DFT results

- orthorhombic TiTa<sub>2</sub>Sb (#40): DFT (r2SCAN) conventional cell volume 289.0 Å³, number of formula units Z 4
- orthorhombic SrB<sub>2</sub>S<sub>4</sub> (#66): DFT (PBEsol) unit cell volume (28 atoms) 530.2 Å³